Calculated properties

- CdAlSbSe in R3m: HSE06+SOC intrinsic S at 600 K -369 uV/K, intrinsic S at 900 K -286 uV/K